DFT results

* tetragonal Rh2Pt9Zn (space group P4/mmm): DFT (r2SCAN) average net Bader charge per Rh atom 0.28 e, average net Bader charge per Pt atom -0.15 e, average net Bader charge per Zn atom 0.81 e
* AsS2 (space group C2): r²SCAN+rVV10 average net Bader charge per As atom 0.88 e, average net Bader charge per S atom -0.44 e
* tetragonal Sr8Rh3IrO16 (space group I-4): DFT (r2SCAN) average net Bader charge per Sr atom 1.60 e, average net Bader charge per Rh atom 1.53 e, average net Bader charge per Ir atom 1.92 e, average net Bader charge per O atom -1.21 e
* orthorhombic La2Zn5Ge (space group Cmcm): DFT (r2SCAN) average net Bader charge per La atom 1.45 e, average net Bader charge per Zn atom -0.34 e, average net Bader charge per Ge atom -1.22 e
* tetragonal CaLa2Sc2In5 (space group P4/mbm): DFT (r2SCAN) average net Bader charge per Ca atom 1.33 e, average net Bader charge per La atom 1.01 e, average net Bader charge per Sc atom 1.15 e, average net Bader charge per In atom -1.13 e
* monoclinic PdAuTe4 (space group P2/m): r²SCAN+rVV10 average net Bader charge per Pd atom -0.14 e, average net Bader charge per Au atom -0.28 e, average net Bader charge per Te atom 0.11 e
* tetragonal RbTlCaBr4 (space group I4mm): r²SCAN+rVV10 average net Bader charge per Rb atom 0.87 e, average net Bader charge per Tl atom 0.75 e, average net Bader charge per Ca atom 1.53 e, average net Bader charge per Br atom -0.79 e
* orthorhombic CePtAl (space group Pnma): DFT (r2SCAN) average net Bader charge per Ce atom 1.42 e, average net Bader charge per Pt atom -2.77 e, average net Bader charge per Al atom 1.35 e
* rhombohedral TiN (space group R3m): DFT (r2SCAN) average net Bader charge per Ti atom 1.76 e, average net Bader charge per N atom -1.76 e
* monoclinic RbAc(SeO3)2 (space group Cc): DFT (r2SCAN) average net Bader charge per Rb atom 0.89 e, average net Bader charge per Ac atom 2.40 e, average net Bader charge per Se atom 2.00 e, average net Bader charge per O atom -1.22 e
* tetragonal La2PdAl7 (space group P-4m2): DFT (r2SCAN) average net Bader charge per La atom 1.37 e, average net Bader charge per Pd atom -1.94 e, average net Bader charge per Al atom -0.11 e
* antiperovskite Y3SnC: DFT (r2SCAN) average net Bader charge per Y atom 1.57 e, average net Bader charge per Sn atom -2.31 e, average net Bader charge per C atom -2.40 e
* trigonal KNiRhBr6 (space group P312): r²SCAN+U+rVV10 average net Bader charge per K atom 0.86 e, average net Bader charge per Ni atom 1.02 e, average net Bader charge per Rh atom 0.75 e, average net Bader charge per Br atom -0.44 e
* hexagonal Mg2RhGa3 (space group P63/mmc): DFT (r2SCAN) average net Bader charge per Mg atom 1.60 e, average net Bader charge per Rh atom -1.71 e, average net Bader charge per Ga atom -0.49 e
* monoclinic CuVTe2 (space group P21/m): DFT (r2SCAN) average net Bader charge per Cu atom 0.16 e, average net Bader charge per V atom 1.14 e, average net Bader charge per Te atom -0.65 e
* monoclinic Pd4AuAs (space group C2/m): DFT (r2SCAN) average net Bader charge per Pd atom -0.03 e, average net Bader charge per Au atom -0.17 e, average net Bader charge per As atom 0.28 e
* MnSeO4 (space group Cmcm): r²SCAN+U average net Bader charge per Mn atom 1.63 e, average net Bader charge per Se atom 2.99 e, average net Bader charge per O atom -1.16 e
* BaRu3O9 (space group P21/m): DFT (r2SCAN) average net Bader charge per Ba atom 1.65 e, average net Bader charge per Ru atom 2.20 e, average net Bader charge per O atom -0.92 e
* rhombohedral LaNiRu2Ga4 (space group R-3m): DFT (r2SCAN) average net Bader charge per La atom 1.46 e, average net Bader charge per Ni atom -0.16 e, average net Bader charge per Ru atom -0.88 e, average net Bader charge per Ga atom 0.12 e
* Cs3Cr2O8H (space group C2/c): DFT (r2SCAN) average net Bader charge per Cs atom 0.91 e, average net Bader charge per Cr atom 2.17 e, average net Bader charge per O atom -0.96 e, average net Bader charge per H atom 0.63 e
* AuGe12Si16P3 (space group P1): DFT (r2SCAN) average net Bader charge per Au atom -0.62 e, average net Bader charge per Ge atom -0.12 e, average net Bader charge per Si atom 0.27 e, average net Bader charge per P atom -0.76 e
* kagome CsTi3Bi5: r²SCAN+rVV10 average net Bader charge per Cs atom 0.74 e, average net Bader charge per Ti atom 0.93 e, average net Bader charge per Bi atom -0.70 e
* BaRhSiN (space group P4/nmm): DFT (r2SCAN) average net Bader charge per Ba atom 1.43 e, average net Bader charge per Rh atom -1.02 e, average net Bader charge per Si atom 1.62 e, average net Bader charge per N atom -2.03 e
* Cu3Si (space group Cmcm): DFT (r2SCAN) average net Bader charge per Cu atom -0.01 e, average net Bader charge per Si atom 0.02 e